Calculated properties

spinel AgInCr4S8; r²SCAN; magnetic moment: 12.00 μB/formula unit
Ca3V2O6 in R-3c, #167; GGA-PBEsol (remark: another spin order may be lower); net magnetic moment: 2.94 μB/formula unit
Co5Rh2Ni in Cm, #8; HSE06 (remark: another spin order may be lower); net moment per formula unit: 11.87 μB
CsMg4B3N6 in C2/m, #12; r²SCAN; net moment: 0.00 μB/formula unit
AcAg2F6 in C2/m, #12; r²SCAN; total magnetic moment: 1.00 μB/formula unit
Ba2CrO4 in Cmce, #64; r2SCAN+U; magnetic moment: 0.00 μB per formula unit
MnAuZn2 in P4/mmm, #123; LDA (remark: another spin order may be lower); magnetic moment: 2.62 μB per formula unit
CoCu3Al3 in R3m, #160; LDA; magnetic moment: 0.42 μB per formula unit
Li6TiO5 in I4mm, #107; r²SCAN; net moment per formula unit: 0.00 μB
NaNbWO6 in Imma, #74; HSE06; net magnetic moment: 0.00 μB/formula unit
Cs2MnF5 in P4/mmm, #123; BEEF-vdW (remark: not the ground state); net moment: 4.0 μB per formula unit
NaTb2Mg2Nb3B12 in P-6m2, #187; r2SCAN+rVV10 (remark: 4f moments left out); net magnetic moment per formula unit: 0.00 μB
H4MnO2Br2 in C2/m, #12; r²SCAN (remark: not the ground state); net moment: 5.00 μB per formula unit
Co3F10 in P-1, #2; r2SCAN+U; magnetic moment: 1.00 μB per formula unit
Sc2NiSn6 in Cmmm, #65; r²SCAN; net moment: 0.00 μB per formula unit
Rb3EuF6 in R-3m, #166; r²SCAN; total spin moment per formula unit: 6.0 μB